DFT results

According to r²SCAN, MgAl2GeO6 (R3) has a density of 4.55 g/cc, an energy above the lowest-energy combination of other phases of 35 meV per atom and a cohesive energy (E_coh) of 5.78 eV/atom.